Calculated properties

Task: estimate the HSE06 hybrid DFT result for Ni₉ZnSb₂ [P4/mmm, #123] (remark: doubtful).
Answer: cell volume (12 atoms) 147.2 Å³

Q: What does DFT (PBEsol) give for PbCdSn2TeSe3 [Pmmm]?
A: The cell volume (8 atoms) is 215.4 Å³.